Cs$_2$PtTe$_2$ (Immm, #71)
functional: r²SCAN+rVV10
volume of the unit cell (10 atoms): 374.6 Å³

wurtzite AlAs (P63mc)
functional: DFT-PBEsol
volume of the unit cell (4 atoms): 91.84 Å³

ZnTiN$_2$ (zinc titanium nitride) (I$\bar{4}$2d, #122)
functional: SG4
volume of the unit cell (Z = 4): 188.9 Å³

CaBi2TeO8 (Cmmm)
functional: DFT-r2SCAN
volume of the unit cell (Z = 2): 341.3 Å³

LaLiO (P4/nmm, #129)
functional: vdW-DF3-opt2
volume of the unit cell (Z = 2): 104.0 Å³
volume per atom: 17.33 Å³

MgSSeZn (P3m1, #156)
functional: DFT-PBEsol
volume of the unit cell: 179.8 Å³
number of atoms in the cell: 8
volume per atom: 22.47 Å³

Al$_6$N$_5$P (P31m, #157)
functional: DFT-PBEsol
volume of the unit cell: 140.7 Å³
number of atoms in the cell: 12

AsIn$_3$Sb$_2$ (Cmc2$_1$, #36)
functional: DFT-PBEsol
volume of the unit cell (Z = 4): 620.1 Å³
volume per atom: 25.84 Å³

CuIn15O24 (R-3)
functional: DFT-r2SCAN
volume of the unit cell (hexagonal axes, Z = 3): 1547 Å³

Ag$_2$Au$_5$CuIn$_6$Sn$_2$ (Fmm2, #42)
functional: DFT-PBEsol
volume of the unit cell (64 atoms): 1283 Å³
volume per atom: 20.04 Å³

LaO$_6$Tl$_3$ (Ia$\bar{3}$, #206)
functional: DFT-r2SCAN
volume of the unit cell (Z = 8): 1269 Å³

LaRhO$_3$ (lanthanum rhodate) (Pnma, #62)
functional: DFT-r2SCAN
volume of the unit cell (Z = 4): 250.8 Å³

CrBr$_2$ (chromium dibromide) (C2/m, #12)
functional: PBE+D3(BJ)
remark: not the ground state
volume of the unit cell: 156.8 Å³
number of formula units Z: 2

Ce$_3$P$_4$Rh$_4$Y (C2, #5)
functional: DFT-PBEsol
volume of the unit cell: 443.5 Å³
number of formula units Z: 2

La3Ni4In7 (C2/m)
functional: DFT-r2SCAN
volume of the unit cell (28 atoms): 607.0 Å³
volume per atom: 21.68 Å³

K3VO4 (Imm2)
functional: DFT-PBEsol
volume of the unit cell (16 atoms): 307.9 Å³
volume per atom: 19.24 Å³

CaHf2ZrN4 (R-3m)
functional: DFT-r2SCAN
volume of the unit cell (hexagonal axes): 296.9 Å³
number of formula units Z: 3

AgBrCl$_5$InRb$_2$ (I4mm, #107)
functional: revPBE+D3(BJ)
volume of the unit cell (20 atoms): 587.1 Å³

Al$_2$Ca$_2$Se$_5$ (P$\bar{3}$m1, #164)
functional: rev-vdW-DF2
volume of the unit cell: 233.6 Å³
number of atoms in the cell: 9
volume per atom: 25.96 Å³

CsKRb2Mg4P4 (I4mm)
functional: PET-OMat-S (machine-learned potential)
volume of the unit cell: 665.4 Å³
number of atoms in the cell: 24
volume per atom: 27.73 Å³

Zn3S2Se (P31m)
functional: DFT-r2SCAN
volume of the unit cell (Z = 2): 247.2 Å³

La$_4$O$_4$SeTe (P2/m, #10)
functional: DFT-PBEsol
volume of the unit cell: 210.0 Å³
number of atoms in the cell: 10

Al$_3$GaLi$_4$O$_8$ (P1, #1)
functional: DFT-r2SCAN
volume of the unit cell: 163.5 Å³
number of formula units Z: 1
volume per atom: 10.22 Å³

SrHfO3 (R-3c)
functional: DFT-PBEsol
volume of the unit cell (hexagonal axes): 404.0 Å³
number of atoms in the cell: 30
volume per atom: 13.47 Å³